Simulation summary

formula & symmetry & method & result \\
\hline
AuAlGeSe4 & I-4 & r2SCAN meta-GGA & cell volume 349.1 Å³; number of atoms in the cell 14 \\
HfTiV4H8 & I-4 & r2SCAN meta-GGA & unit cell volume (28 atoms) 218.0 Å³ \\
PtRhAl2 & I4/mmm & DFT (PBEsol) & cell volume (Z = 2) 109.6 Å³ \\
monoclinic YCl3·6H2O & P2/c, monoclinic & r2SCAN+rVV10 & unit cell volume (Z = 2) 470.4 Å³; volume per atom 10.69 Å³ \\
trigonal cesium indium bismuth hydride CsInBiH & P3m1, trigonal & MACE-MPA-0 (machine-learned potential) & unit-cell volume 135.8 Å³; number of formula units Z 1 \\
RuPt3Al4 & P4/mmm & optPBE-vdW & volume of the unit cell 115.7 Å³; number of formula units Z 1 \\
tetragonal Cu2FeS2Cl & I-4m2, tetragonal & r2SCAN meta-GGA & volume of the conventional unit cell 222.6 Å³; number of formula units Z 2; volume per atom 18.55 Å³ \\
Hf3CN2 & Immm & PET-OMat-S (machine-learned potential) & conventional cell volume (Z = 2) 143.6 Å³ \\